Calculated properties

[r2SCAN] EuYCuSeS2 (space group Cmcm): energy above the convex hull = 18 meV per atom, E_coh = 4.97 eV atom⁻¹, calculated density = 5.48 g cm⁻³
[r2SCAN+U+rVV10] CdCl2-type NiCl2: energy above the convex hull = 0.0 meV per atom, calculated density = 3.60 g cm⁻³; vs experiment: density = 3.55 g/cm³
[r2SCAN+rVV10] orthorhombic C6H8MnN2O4S (space group Cmcm): energy above the convex hull = 147 meV per atom, E_coh = 4.78 eV atom⁻¹, calculated density = 2.17 g cm⁻³
[r2SCAN] layered perovskite Li2SrTa2O7 (space group Cmcm): energy above the convex hull = 0.0 meV per atom, E_coh = 6.45 eV atom⁻¹, calculated density = 6.78 g cm⁻³, energy of formation including the spin-orbit interaction = -3.048 eV atom⁻¹
[r2SCAN+U] trigonal Np1 O6 Rh1 Ru1 (space group P-31c): energy above the convex hull = 148 meV per atom, calculated density = 8.67 g cm⁻³
[r2SCAN] rhombohedral O8 Pu1 Rb4 Y3 (space group R-3m): energy above the convex hull = 11 meV per atom, E_coh = 5.46 eV atom⁻¹, calculated density = 5.84 g cm⁻³, energy of formation including the spin-orbit interaction = -2.877 eV atom⁻¹
[r2SCAN+U] monoclinic K2 Mo3 Ni2 O12 (space group P21/c): energy above the convex hull = 0.0 meV per atom, calculated density = 3.83 g cm⁻³
[r2SCAN+rVV10] C7H7CeN2O8 (space group P-1): energy above the convex hull = 148 meV per atom, E_coh = 5.29 eV atom⁻¹, calculated density = 2.56 g cm⁻³
[r2SCAN] triclinic Nb3 O14 P1 Sr4 (space group P1): energy above the convex hull = 63 meV per atom, E_coh = 6.28 eV atom⁻¹, calculated density = 4.88 g cm⁻³
[r2SCAN] rhombohedral B1 H6 Li2 N1 (space group R-3): energy above the convex hull = 17 meV per atom, E_coh = 3.27 eV atom⁻¹, calculated density = 0.84 g cm⁻³
[r2SCAN] orthorhombic K2 Na1 Np1 O5 (space group Immm): energy above the convex hull = 98 meV per atom, E_coh = 4.69 eV atom⁻¹, calculated density = 4.39 g cm⁻³, energy of formation including the spin-orbit interaction = -2.364 eV atom⁻¹
[r2SCAN] rhombohedral O12 Sc6 Tc1 (space group R-3): energy above the convex hull = 14 meV per atom, E_coh = 6.74 eV atom⁻¹, calculated density = 4.34 g cm⁻³
[r2SCAN+rVV10] triclinic C18H12O6Si (space group P-1): energy above the convex hull = 324 meV per atom, E_coh = 5.40 eV atom⁻¹, calculated density = 1.55 g cm⁻³
[r2SCAN+rVV10] Fr2KAt3 (space group P-3m1): energy above the convex hull = 46 meV per atom, calculated density = 5.40 g cm⁻³, energy of formation including the spin-orbit interaction = -1.387 eV atom⁻¹
[r2SCAN+U] triclinic Cl1 Cr1 O4 Tc1 (space group P-1): energy above the convex hull = 78 meV per atom, calculated density = 3.84 g cm⁻³
[r2SCAN] rhombohedral F6 Ru1 Y1 (space group R-3): energy above the convex hull = 81 meV per atom, E_coh = 5.05 eV atom⁻¹, calculated density = 4.12 g cm⁻³